Computed values

With SevenNet-l3i5 (machine-learned potential), we obtain for rock-salt yttrium monoselenide (space group Fm-3m, #225) a cell volume V of 193.5 Å³ and a number of atoms in the cell of 8. Calculations on SnSiGe2 (space group P3m1, #156) with PET-OMat-S (machine-learned potential) yield a unit cell volume (12 atoms) of 309.6 Å³. With rev-vdW-DF2, we obtain for 1T-chromium disulfide a unit-cell volume of 50.24 Å³ and a number of formula units Z of 1. With MACE-MPA-0 (machine-learned potential), we obtain for Ba2OTe (space group P4/nmm) a conventional cell volume of 265.8 Å³ and a number of atoms in the cell of 8. Calculations on NbMo3S7Se (space group P3m1, #156) with PBE+D3(BJ) yield a volume of the unit cell (12 atoms) of 214.3 Å³. Calculations on SrS2 (space group I4/mcm) with r2SCAN yield a unit-cell volume (Z = 4) of 288.5 Å³. With r²SCAN+rVV10, we obtain for Lu2(SO4)3 (space group C2) a unit-cell volume of 496.4 Å³ and a number of atoms in the cell of 34. Calculations on In3Se4 (space group R-3m) with rVV10 yield a volume of the conventional unit cell (hexagonal axes) of 555.8 Å³ and a number of formula units Z of 3. With revPBE, we obtain for HfAu2 (space group I4/mmm, #139) a unit cell volume of 113.8 Å³ and a number of atoms in the cell of 6. With SCAN, we obtain for B2 HfRu (space group Pm-3m) a volume of the conventional unit cell (Z = 1) of 32.87 Å³ and a volume per atom of 16.43 Å³. With r2SCAN, we obtain for Zr3In (space group P63/mmc, #194) a unit cell volume (8 atoms) of 179.7 Å³. Calculations on W3MoSe2Te6 (space group P3m1, #156) with rVV10 yield a unit cell volume of 302.4 Å³, a number of formula units Z of 1 and a volume per atom of 25.20 Å³. Calculations on LiNiC2O6 (space group R-3, #148) with PBEsol yield a unit cell volume (hexagonal axes, Z = 3) of 262.3 Å³ and a volume per atom of 8.742 Å³. With GFN1-xTB (tight binding), we obtain for Mo6SbSe8 (space group R-3, #148) a unit cell volume (hexagonal axes) of 948.2 Å³, a number of formula units Z of 3 and a volume per atom of 21.07 Å³. Calculations on MgFeF4 (space group P-1) with r²SCAN+U yield a volume of the unit cell (12 atoms) of 138.6 Å³. With r2SCAN, we obtain for Hf2Ni2Si3 (space group Cmcm, #63) a unit cell volume (28 atoms) of 400.1 Å³. Calculations on Y2PdCdAl4 (space group Amm2) with r2SCAN yield a cell volume of 315.5 Å³ and a number of formula units Z of 2. Calculations on Cu (space group Fm-3m) with PBE yield a unit cell volume of 48.07 Å³ and a number of atoms in the cell of 4. With r²SCAN-L, we obtain for Sc2Zr2FeRuCo2 (space group I4mm, #107) a cell volume (Z = 2) of 255.2 Å³. Calculations on TiSn2S6 (space group P-31m, #162) with rVV10 yield a volume of the conventional unit cell of 202.6 Å³, a number of formula units Z of 1 and a volume per atom of 22.52 Å³. Calculations on lithium tantalate (space group Cmcm, #63) with LDA yield a cell volume V of 269.7 Å³ and a number of formula units Z of 4. With r2SCAN, we obtain for zirconium monogermanide (space group Cmcm, #63) a unit cell volume of 150.1 Å³ and a number of atoms in the cell of 8. Calculations on BaCu2Te2 (space group I4/mmm, #139) with r²SCAN+rVV10 yield a unit-cell volume (10 atoms) of 254.6 Å³. With r2SCAN, we obtain for Ba2Zr7O16 (space group R-3) a conventional cell volume (hexagonal axes, Z = 3) of 988.5 Å³. With r2SCAN, we obtain for SrNi2Ga2 (space group P4/nmm) a cell volume (10 atoms) of 176.1 Å³. Calculations on BaAg2AlSe4 (space group I222) with PBEsol yield a cell volume V (16 atoms) of 399.9 Å³ and a volume per atom of 24.99 Å³. With PET-MAD-S 1.6+D3(BJ) (machine-learned potential), we obtain for GaAlPSb (space group P3m1) a volume of the conventional unit cell of 96.50 Å³ and a number of atoms in the cell of 4. Calculations on InAlGa2As4 (space group Amm2, #38) with r2SCAN yield a unit cell volume (16 atoms) of 386.6 Å³. With PET-MAD-S 1.6 (machine-learned potential), we obtain for LaMg2As2 (space group C2/m, #12) a volume of the unit cell (Z = 2) of 242.1 Å³ and a volume per atom of 24.21 Å³. With PET-MAD-S 1.6 (machine-learned potential), we obtain for TiNi3SiGe (space group P-6m2, #187) a unit cell volume (6 atoms) of 74.67 Å³ and a volume per atom of 12.45 Å³. Calculations on In2GaAs3 (space group Cmc21, #36) with HSE06 yield a conventional cell volume (Z = 4) of 637.4 Å³ and a volume per atom of 26.56 Å³. Calculations on Zn5HgSe2Te4 (space group P3m1, #156) with PBE yield a conventional cell volume (12 atoms) of 344.0 Å³.